When hole transport in TiSrO3 [Imma] is calculated with r2SCAN + spin-orbit coupling, the Seebeck coefficient at 600 K (doping 1e+18 per cm³) is 815 μV/K, the Seebeck coefficient at 600 K (doping 1e+19 per cm³) is 616 μV/K, the Seebeck coefficient at 600 K (doping 1e+20 per cm³) is 418 μV/K and the Seebeck coefficient at 600 K (doping 1e+21 per cm³) is 223 μV/K. When HoPdSn [P-62m] is calculated with r2SCAN, the formation energy is -0.99 eV per atom. We ran r2SCAN on DyPN2 [Pmmn] and found that its mean electron effective mass is 0.70 electron masses. When Cu3Pt2Pd4 [C2/m] is calculated with r2SCAN, the formation energy is -0.07 eV per atom. When Sc2CoNiAl4 [Amm2] is calculated with r2SCAN, the interband ε2 (0.5 eV) is 47, the interband ε2 (0.75 eV) is 35, the interband ε2 (1 eV) is 23, the interband ε2 (1.25 eV) is 27, the interband ε2 (1.5 eV) is 28 and the interband ε2 (2 eV) is 20. We ran r2SCAN with HSE06 band edges on N on O's site in brannerite-type CdV2O6 [C2/m] (site 4i at 0.33 0 0.87) and found that its unpaired electrons (charge +3) is 0.00, its unpaired electrons (charge +2) is 1, its unpaired electrons (charge +1) is 0.00 and its unpaired electrons (charge -1) is 0.00. We ran r2SCAN on Fe4TaZr5 [P4/mmm] and found that its log moment slope with log volume is 3.53 and its hydrostatic bulk modulus is 123 GPa. We ran r2SCAN on ordered Hg0.5Zn0.5Te [P63mc] and found that its shear modulus (Hill average) is 18.22 GPa, its Young's modulus (Hill average) is 48.00 GPa, its elastic constant C11 is 67.34 GPa, its elastic constant C12 is 32.85 GPa and its elastic constant C13 is 27.62 GPa. We ran HSE06 + spin-orbit coupling on InP/In0.5Ga0.5As on AlP0.4375Sb0.5625(001) and found that its electron barrier from the first layer into the second is -0.284 eV, its hole barrier from the first layer into the second is -0.422 eV, its computed first layer's gap is 1.392 eV and its computed second layer's gap is 0.686 eV. We ran r2SCAN+rVV10 on C9H10HoNO9 [P-1] and found that its mean Bader basin volume (N) is 13.2 Å³, its mean Bader basin volume (H) is 4.1 Å³, its mean Bader basin volume (Ho) is 12.5 Å³, its mean Bader basin volume (C) is 7.7 Å³ and its mean Bader basin volume (O) is 15.9 Å³. When luzonite-type In0.75Ga0.25As [P-43m] is calculated with BEEF-vdW, the formation energy is -0.24 eV per atom. When SnMo2Ti [P4/nmm] is calculated with r2SCAN, the density is 8.00 g/cm³, the cohesive energy is 4.85 eV/atom and the states at Fermi level is 0.646 per eV per atom. We ran G₀W₀@r2SCAN on GaZnSr [P63/mmc] (start: r²SCAN) and found that its lifetime of electrons at 2 eV by G0W0 is 4.3 fs, its inelastic mean free path of electrons at 2 eV by G0W0 is 3.1 nm, its lifetime of holes at 2 eV by G0W0 is 2.2 fs, its inelastic mean free path of holes at 2 eV by G0W0 is 1.8 nm and its inelastic mean free path of electrons at 5 eV by G0W0 is 1.1 nm. When CuCdLaCa [F-43m] is calculated with PBEsol, the elastic constant C44 is 24.77 GPa, the Poisson's ratio (Hill average) is 0.311, the longitudinal speed of sound in a polycrystal is 3.639 km/s, the transverse speed of sound in a polycrystal is 1.907 km/s and the elastic Debye temperature is 216.6 K. When MoCs2Br2F4 [I4/mmm] is calculated with r2SCAN+U+rVV10, the electron density of states mass is 20 m_e, the effective density of conduction states at 300 K is 2.2e+21 per cm³, the distance to the next conduction band of its spin is 1.04 eV, the hole mass is 3.6 m_e, the hole density of states mass is 7.1 m_e and the effective density of valence states at 300 K is 4.7e+20 per cm³. When Sc5Si3 [P63/mcm] is calculated with r2SCAN (remark: another defect is cheaper), the energy of the cheapest swap of two unlike atoms is 4.72 eV. When the (100) surface of YMoN3 [Ama2] (11.2 Å film) is calculated with r2SCAN+SOC (remark: doubtful: it includes the strain energy of another functional's geometry), the surface energy is 1.36 J/m². When BaIrO3 [C2/c] is calculated with r2SCAN, the reflectance (450 nm) is 19 %, the reflectance (550 nm) is 21 %, the reflectance (633 nm) is 20 % and the reflectance (650 nm) is 20 %. When SnPtCoSc [F-43m] is calculated with r2SCAN, the site moments (Co) is 1.77 μB, the site moments (Pt) is 0.20 μB and the site moments (Sn) is 0.03 μB. We ran r2SCAN with HSE06 band edges on B on O's site in HfO2 [Pca21] (site 4a at 0.13 0.43 0.36) (remark: further charges may be stable) and found that its zero phonon line (hole capture at charge +2) is 3.61 eV, its relaxation energy (hole capture at charge +2) is 1.25 eV, its emission peak if radiative (hole capture at charge +2) is 2.36 eV and its emission width at 300 K (hole capture at charge +2) is 0.76 eV. We ran HSE06 + spin-orbit coupling on CdCu2SiTeS3 [Cm] and found that its undoped carriers of each sign (900 K) is 1.5e+15 per cm³. When C migration by the interstitial mechanism in HfZrO4 (ordered ferroelectric, charge +4) is calculated with HSE06 (remark: this method missed its lab check), the migration barrier (along [1 0 0]) is 0.97 eV. When In3Pd2Ba8 [C2/m] is calculated with r2SCAN, the mean Bader basin volume (Ba) is 35.9 Å³, the mean Bader basin volume (Pd) is 44.8 Å³ and the mean Bader basin volume (In) is 53.5 Å³. When ZnInGaO4 [Cmcm] is calculated with r2SCAN + spin-orbit coupling, the undoped Seebeck coefficient with scattering by density of states (900 K) is -850 μV/K. We ran r2SCAN+rVV10 on Pm-3n niobium-tin (100) grown on P-3m1 tantalum hemicarbide (0001) and found that its work of separation is 4.45 J/m², its shortest distance across is 2.85 Å and its contact potential is -0.89 eV. When Hf2CrNi [P4/mmm] is calculated with r2SCAN, the permittivity at 633 nm (ε1) is 1.2 and the permittivity at 633 nm (ε2) is 18. When Y8SiTe4Se3 [R-3m] is calculated with r2SCAN+rVV10, the states at Fermi level with spin-orbit coupling is 0.40 per eV per atom. When ScTi2N [Cmmm] is calculated with HSE06, the density of states within about 0.2 eV of the Fermi level is 0.600 states/eV per atom, the mean Fermi velocity is 3.424 10⁵ m/s, the shear modulus (Hill average) is 76.85 GPa, the Young's modulus (Hill average) is 192.9 GPa, the Poisson's ratio (Hill average) is 0.255 and the longitudinal speed of sound in a polycrystal is 7.399 km/s. We ran r2SCAN with hybrid band edges on the amorphous Ga0.6Ba0.4O1.3/4H-SiC interface (remark: a learned potential made the glass; this method failed a lab check: barrier for electrons) and found that its electron barrier is -0.139 eV. When Hf2Pd3Au4 [C2/m] is calculated with r2SCAN, the colour CIELAB (L*) is 75, the colour CIELAB (a*) is 1, the colour CIELAB (b*) is -1 and the colour CIELAB (C*) is 1. When AlAgGeO4 [I-4] (I-4-type order, 33% pairs of dissimilar atoms) is calculated with HSE06, the energy relative to the I-4 order with 100% unlike pairs is 55.88 meV/atom. When a random alloy of In0.75Y0.25N [P63mc] is calculated with r2SCAN, the formation energy is -0.49 eV per atom.